DFT results

According to AM05, orthorhombic Sn2Zn3O5 (tin zinc oxide) (Imm2) has a unit-cell volume of 305.9 Å³, a number of atoms in the cell of 20 and a volume per atom of 15.30 Å³.
According to vdW-DF-cx, tetragonal K4OBr2 (I4/mmm) has a unit-cell volume of 440.0 Å³ and a number of atoms in the cell of 14.
At the r2SCAN+rVV10 level, cubic perovskite RbPbF3 shows a unit-cell volume (5 atoms) of 108.6 Å³.
According to r2SCAN+rVV10, triclinic AgBr2Cl5 (P1) has a unit-cell volume (8 atoms) of 211.0 Å³ and a volume per atom of 26.37 Å³.
According to PBEsol, monoclinic Hg4Zn6SeSTe8 (Cm) has a unit-cell volume (40 atoms) of 1160 Å³ and a volume per atom of 29.01 Å³.
At the HISS level, cubic CsVCl6 (cesium vanadium chloride) (F-43m) shows a unit-cell volume (Z = 4) of 1104 Å³.
At the PBE level, monoclinic ZrTiH2 (zirconium titanium hydride) (Pm) shows a unit-cell volume (12 atoms) of 139.2 Å³.
At the r2SCAN+rVV10 level, MgGe2Se5 (Cc) shows a unit-cell volume (Z = 4) of 885.8 Å³.
At the PBEsol level, monoclinic Pb2Nb2O7 (lead niobium oxide) (C2/m) shows a unit-cell volume (Z = 2) of 393.9 Å³.
According to r²SCAN, TaTi2 (P63/mmc) has a unit-cell volume (Z = 4) of 206.0 Å³.
According to PBEsol, Au9Cd3SnPb2 (R3) has a unit-cell volume (hexagonal axes) of 955.1 Å³ and a number of formula units Z of 3.
At the rVV10 level, C6F4BrNO (P21) shows a unit-cell volume (Z = 2) of 359.3 Å³.
At the PBE level, B1 InAs shows a unit-cell volume (Z = 4) of 190.3 Å³.
At the PBEsol level, rhombohedral CuAlCr2S6 (copper aluminum chromium sulfide) (R3) shows a unit-cell volume (hexagonal axes, Z = 3) of 494.4 Å³ and a volume per atom of 16.48 Å³.
At the PBE level, HfZr2GeO8 (P2/m) shows a unit-cell volume (Z = 1) of 146.1 Å³ and a volume per atom of 12.18 Å³.
According to PBEsol, monoclinic intermetallic Mg5RhHg (C2/m) has a unit-cell volume of 279.4 Å³, a number of formula units Z of 2 and a volume per atom of 19.96 Å³.
According to MACE-MPA-0 (machine-learned potential), trigonal intermetallic Al3HfRh8 (P3m1) has a unit-cell volume (12 atoms) of 185.6 Å³.
According to MACE-MPA-0 (machine-learned potential), rhombohedral In3AlSe6 (indium aluminum selenide) (R3) has a unit-cell volume (hexagonal axes) of 748.5 Å³ and a number of formula units Z of 3.
At the PET-OMAD-S (machine-learned potential) level, orthorhombic intermetallic LuInSn (Imma) shows a unit-cell volume of 295.7 Å³, a number of formula units Z of 4 and a volume per atom of 24.64 Å³.
According to PBEsol, BaFe2Sb2 (I4/mmm) (remark: not the ground state) has a unit-cell volume of 226.9 Å³ and a number of atoms in the cell of 10.
According to PBEsol+SOC, HfCu4Zn (F-43m) has a unit-cell volume (Z = 4) of 316.9 Å³ and a volume per atom of 13.20 Å³.
According to PET-OMat-S+D3(BJ) (machine-learned potential), monoclinic BiIn2SbTe6 (Cm) has a unit-cell volume of 621.5 Å³, a number of formula units Z of 2 and a volume per atom of 31.08 Å³.
At the r2SCAN+U level, huebnerite MnWO4 shows a unit-cell volume (12 atoms) of 139.2 Å³.
According to LDA, cubic Rb2BiIO6 (Fm-3m) has a unit-cell volume (Z = 4) of 604.5 Å³.